Simulation summary

| compound | symmetry | method | magnetic moment per formula unit [μB] |
|---|---|---|---|
| KBaAs | P4/nmm, #129 | r²SCAN+rVV10 | 0.00 |
| MnCo2Sn | Fm-3m | PBEsol+SOC | 5.02 |
| Ba<sub>3</sub>O(CO<sub>4</sub>) | I4/mcm, #140 | r2SCAN meta-GGA | 0.00 |
| Sc<sub>3</sub>Te<sub>4</sub> | I-43m, #217 | r2SCAN meta-GGA | 0.00 |
| Au2GeTe2Se | Cmc21 | r²SCAN+rVV10 | 0.00 |
| VHSe<sub>2</sub> | R3m, #160 | r²SCAN+rVV10 | 0.00 |
| Yb3TlH | Pm-3m | r2SCAN meta-GGA | 0.00 |
| Rb<sub>3</sub>LiBe<sub>2</sub>F<sub>8</sub> | P-3m1, #164 | r2SCAN meta-GGA | 0.00 |